crystal  space group  functional  remark  result
Pt4Au  R-3m  OFR2  -  unit cell volume (hexagonal axes, Z = 3) 232.4 Å³
MnZrHfSi4  Cmcm  DFT-PBE  -  volume of the conventional unit cell (28 atoms) 446.9 Å³
ScZrRuRh  F-43m  r2SCAN+rVV10  -  unit-cell volume (Z = 4) 268.5 Å³
AgTlSe2  P-31m  RPBE  -  conventional cell volume (24 atoms) 845.3 Å³
RuCo5Sc6  Immm  DFT (r2SCAN)  -  cell volume V 374.9 Å³; number of formula units Z 2
SnPbY2O6  R-3  MACE-MPA-0 (machine-learned potential)  -  unit cell volume (hexagonal axes) 479.1 Å³; number of formula units Z 3
W3NbCN3  P-6m2  DFT (r2SCAN)  -  unit cell volume (8 atoms) 83.01 Å³
lithium peroxide  Cmce  DFT (LDA)  doubtful: it relaxed to a cell whose proportions differ from the given one's by over 8%  volume of the unit cell (16 atoms) 131.2 Å³; volume per atom 8.199 Å³
HfLuSbO6  P312  hybrid DFT (HSE06)  -  volume of the conventional unit cell 116.2 Å³; number of atoms in the cell 9
2H-tin disulfide  P-3m1  PBE+D3(BJ)  -  cell volume V (Z = 1) 67.67 Å³; volume per atom 22.56 Å³
BiFe3O6  Pna21  r2SCAN+U+rVV10  -  volume of the conventional unit cell (40 atoms) 487.2 Å³
ferroelectric lithium niobate  -  SevenNet-0+D3(BJ) (machine-learned potential)  -  volume of the conventional unit cell (hexagonal axes) 322.8 Å³; number of atoms in the cell 30
Nb2La2C3  C2/m  optPBE-vdW  -  unit cell volume (Z = 2) 249.5 Å³
InIrPdCa2  Pmmm  PET-OMat-S (machine-learned potential)  -  volume of the conventional unit cell (Z = 2) 230.3 Å³; volume per atom 23.03 Å³
Al8Ni4Y  I4/mmm  DFT-PBE  -  unit cell volume 375.7 Å³; number of formula units Z 2
Sc2GaP  Cmcm  PET-OMat-S (machine-learned potential)  -  volume of the unit cell 313.0 Å³; number of atoms in the cell 16
rocksalt tin telluride  -  DFT-PBEsol  -  conventional cell volume (Z = 4) 248.8 Å³
NbSTe  F-43m  DFT-PBEsol  -  unit-cell volume 1146 Å³; number of formula units Z 16
Pd3NiS4  P42/m  DFT (r2SCAN)  -  unit cell volume (Z = 2) 267.8 Å³
CdSrBaSb2  Cm  PBEsol+D3(BJ)  -  cell volume (Z = 4) 654.9 Å³
FeGa2  Fddd  DFT (r2SCAN)  -  volume of the unit cell (24 atoms) 327.4 Å³; volume per atom 13.64 Å³
Nb2ZrSi6  C222  MS1  -  unit cell volume 272.6 Å³; number of atoms in the cell 18; volume per atom 15.14 Å³
AlInNa2S4  I-4  DFT-PBEsol  -  cell volume V 386.1 Å³; number of atoms in the cell 16
Bi2Te2Se  R3m  PBE+D3(BJ)  -  cell volume (hexagonal axes, 15 atoms) 474.7 Å³
GaB3SbP3  R3m  MACE-MPA-0 (machine-learned potential)  -  cell volume V (hexagonal axes) 364.2 Å³; number of atoms in the cell 24
SnSi7  Pm  DFT-PBEsol  -  unit cell volume 172.5 Å³; number of atoms in the cell 8; volume per atom 21.56 Å³
Pd4Ca3Ge4  Immm  DFT (r2SCAN)  -  unit cell volume (22 atoms) 417.8 Å³
YB3C3  Cmme  DFT (r2SCAN)  -  cell volume 296.2 Å³; number of formula units Z 4; volume per atom 10.58 Å³
Nd2O4  C2/m  r2SCAN+rVV10  -  volume of the conventional unit cell (Z = 2) 173.4 Å³
Pt5Sc  P6/mmm  DFT-PBEsol  -  volume of the conventional unit cell (Z = 1) 103.4 Å³
In31PtTe16Se32  Cm  r2SCAN+rVV10  -  volume of the conventional unit cell 5386 Å³; number of atoms in the cell 160; volume per atom 33.66 Å³
LiKTeBr4Cl2  C2  MACE-MPA-0+D3(BJ) (machine-learned potential)  -  volume of the unit cell (18 atoms) 565.1 Å³